Computed values

[r²SCAN0] TaMnCoAl (F-43m): calculated VBM–CBM gap = 2.42 eV
[r2SCAN meta-GGA] ThGeSe (I4/mmm): reflectance at 450 nm = 39 %, reflectance at 550 nm = 34 %, reflectance at 633 nm = 31 %, reflectance at 650 nm = 31 %
[HSE06 hybrid DFT] LiAuGa₂Se₄ (lithium gold gallium selenide) (I4̄): calculated minimum direct band gap = 1.73 eV, calculated Eg (with SOC) = 1.64 eV, calculated min. direct gap (incl. SOC) = 1.64 eV
[r²SCAN+rVV10] a-Al₀.₃₅Ti₀.₀₇Te₀.₅₈O₁.₈₂₅ (remark: a learned potential made the glass; this method failed its lab check; its conductivities tend to be low): Allen–Feldman thermal conductivity κAF at T = 600 K = 0.668 W/mK